Calculated properties

Formula & Space group & Functional & Result \\
\hline
Sc5PS4 & Immm & DFT-r2SCAN & conventional cell volume (20 atoms) 358.0 Å³; volume per atom 17.90 Å³ \\
RhCuAl2 & P4/mmm & PET-OMAD-S (machine-learned potential) & conventional cell volume (4 atoms) 51.97 Å³ \\
MgPd2Ag & Fm-3m & EAM (force field) & conventional cell volume 271.9 Å³; number of formula units Z 4 \\
Cd3Te2Se & Imm2 & r2SCAN+rVV10 & conventional cell volume (Z = 2) 388.9 Å³ \\
white P & P-1 & r2SCAN+rVV10 & conventional cell volume (24 atoms) 625.4 Å³; volume per atom 26.06 Å³ \\
Hf3TiSi2C6 & P31m & DFT (LDA) & conventional cell volume 152.6 Å³; number of formula units Z 1 \\
intermetallic MnFeNi6 & Fm-3m & PET-OMat-S (machine-learned potential) & conventional cell volume 356.8 Å³; number of atoms in the cell 32; volume per atom 11.15 Å³ \\
intermetallic Mg2Ni3In2 & R-3m & DFT-r2SCAN & conventional cell volume (hexagonal axes, Z = 3) 336.8 Å³ \\
MgScPt & P21/m & DFT-r2SCAN & conventional cell volume 111.8 Å³; number of atoms in the cell 6 \\
intermetallic LuRhSn & P-62m & PET-OMat-S (machine-learned potential) & conventional cell volume (Z = 3) 183.2 Å³ \\
ordered AuTe0.125S0.375Se0.5 & P3m1 & PBE+D3(BJ) & conventional cell volume 383.5 Å³; number of atoms in the cell 16 \\
NbV5Ni2 & P-4m2 & DFT-PBEsol & conventional cell volume 103.1 Å³; number of atoms in the cell 8 \\